| Crystal | Symmetry | Functional | Result |
|---|---|---|---|
| Fe15CoP64 | C2 | r²SCAN | volume of the conventional unit cell 2256 Å³; number of atoms in the cell 160 |
| AlCu | R-3m | AM05 | volume of the unit cell (hexagonal axes) 79.47 Å³; number of formula units Z 3; volume per atom 13.25 Å³ |
| parkerite-type Pd3Bi2Se2 | - | r²SCAN | unit cell volume 625.8 Å³; number of atoms in the cell 28; volume per atom 22.35 Å³ |
| Mg3Sn | Pm-3m | r²SCAN | volume of the conventional unit cell 87.92 Å³; number of formula units Z 1; volume per atom 21.98 Å³ |